Simulation summary

Crystal  Space group  System  Functional  Remark  Result
rhombohedral Mg2CaAs2O8  No. 148  -  HSE06 hybrid DFT  -  formation energy -2.15 eV/atom
rhombohedral ScAuS2  No. 166  -  MACE-MPA-0 (machine-learned potential)  -  lowest optical phonon at the zone centre (negative if imaginary) 84.54 cm⁻¹
cubic Os2Pu  No. 227  -  DFT (PBEsol)  -  magnetic moment 1.43 μB/atom
monoclinic Al6NaRb2F21  No. 5  Al_Na  r2SCAN with HSE06 band edges  further charges may be stable; By its imaginary polar vibration the perfect crystal would distort at 0 K, and these numbers are for the undistorted form  zero phonon line (hole capture at charge 0) 7.22 eV; relaxation energy (hole capture at charge 0) 2.35 eV; mean phonon energy (hole capture at charge 0) 48 meV; lower bound on the Huang Rhys factor (hole capture at charge 0) 48.6; classical barrier to nonradiative capture (hole capture at charge 0) 2.52 eV; emission peak if radiative (hole capture at charge 0) 4.87 eV
CdO  P63mc  holes  r2SCAN + SOC  The undoped crystal's own electrons and holes change the coefficient by 10 μV/K or more up to 10¹⁹ per cm³ at 300 K, up to 10²⁰ at 600 K and up to 10²⁰ at 900 K, and the second set's often at heavier doping and lower temperature too. Those values, of which some even have their sign reversed, hang on the gap, and on giving electrons and holes the same relaxation time. r2SCAN usually makes a gap too narrow  Seebeck coefficient at 300 K (doping 1e+18 per cm³) -117 μV/K; Seebeck coefficient at 300 K (doping 1e+19 per cm³) 282 μV/K; Seebeck coefficient at 300 K (doping 1e+20 per cm³) 242 μV/K; Seebeck coefficient at 300 K (doping 1e+21 per cm³) 100 μV/K
C2I2F4  P21/c  -  r2SCAN+rVV10  -  hole mass (at 16° from the normal to the bc plane) 1.8 m_e; hole mass (along b) 4.2 m_e; hole mass (at 16° from c) 14 m_e
orthorhombic Nb2SrO4  No. 57  -  r2SCANh  -  electronic permittivity 7.62; lowest optical vibration at Γ 44 cm⁻¹; highest vibration at Γ, with the longitudinal shift 718 cm⁻¹
triclinic Ni5Se4O12Br2  No. 2  at 600 K  r2SCAN+U  -  frequency below which heat is carried (50%) 42 cm-1; frequency below which heat is carried (90%) 190 cm-1
trigonal AlGaNAs  No. 156  at 9 GPa  DFT (PBEsol)  -  calculated band gap 0.00 eV
CaAu2GeS2Se2  C2  -  PBEsol+D3  -  calculated band gap 1.33 eV
monoclinic C10H8Cl2N2S2Sn  No. 15  -  r2SCAN+rVV10  -  gap slope with pressure -86.6 meV/GPa; calculated gap slope with log volume 0.91 eV; calculated least direct gap slope with log volume 0.51 eV; hydrostatic bulk modulus 10.5 GPa
hexagonal ordered W0.75Mo0.25Te1.5Se0.5  No. 187  at 600 K  r2SCAN+rVV10  -  lattice thermal conductivity within one 100 nm grain (a) 9.2 W/(m K); lattice thermal conductivity within one 100 nm grain (b) 9.2 W/(m K); lattice thermal conductivity within one 100 nm grain (c) 0.26 W/(m K)